Computed values

With HSE03, we obtain for the (1 1 0) facet of cubic ScZrRuFe in F-43m (thickness t = 6.7 Å) a vacuum work function of 4.24 eV. Calculations on the (11-20) facet of hexagonal PbS in P63/mmc (thickness t = 10.2 Å) with DFT (LDA) yield a vacuum work function of 4.49 eV. In the lab, PbS (Fm-3m) shows a work function of 4.8 eV.